Computed values

1. BiV3O9 (C2/c), (31-1) facet: r2SCAN+rVV10 γ_surf 0.63 J m-2
2. ordered Hf0.6Zr0.4S0.2Se1.8 (P3m1): DFT (LDA) E_f -1.37 eV per atom
3. NiPd2Sb4 (C2/m): DFT-r2SCAN ρ × λ (worst axis) 18.3 ×10⁻¹⁶ Ω m²
4. MgPuN2 (C2/m): DFT-r2SCAN cohesive energy of the solid 4.88 eV per atom, density ρ 9.07 g cm⁻³, formation energy per atom including spin-orbit coupling -1.288 eV per atom
5. BaAg(CO3)2 (C2/c): DFT-r2SCAN single-crystal elastic constant C46 3.4 GPa
6. LiMnCrO4 (Imma): DFT-HSE06 maximum absolute site-projected moment within Mn spheres 2.67 μ_B, maximum absolute site-projected moment within Cr spheres 2.42 μ_B
7. tetragonal Ga2AsP(100) [zincblende (110)]/trigonal selenium(10-10): r2SCAN+rVV10 with HSE06 band edges valence band discontinuity ΔEv (positive if higher in Ga2AsP) 0.16 eV, conduction band discontinuity ΔEc (positive if higher in Ga2AsP) 0.35 eV
8. LaY3O6 (C2), small hole polaron: DFT-r2SCAN energy gain upon self-trapping 0.58 eV, trap level above the valence band edge 1.55 eV, lattice deformation energy 0.97 eV